- monoclinic RbNp(SO4)2 (P21/c): r²SCAN+U net magnetic moment μ 0.33 μ_B/atom
- face-centered cubic Zr: DFT-r2SCAN net magnetic moment μ 0.00 μ_B/atom